DFT results

Formula  Space group  Theory  Remark  Result
CuAu(101) on ZrO₂(100) (polar orthorhombic hafnia type)  -  r²SCAN+rVV10  this method failed a lab check: a work of adhesion's change between two substrates  ideal work of separation (W_sep) 0.86 J m⁻²; work of adhesion (limited to the metal's work of cohesion) 0.86 J m⁻²; wetting angle θ 113 deg
kagome FeSn  P6/mmm  DFT-r2SCAN  -  phonon frequency ω of the mode with the highest Raman intensity 145 1/cm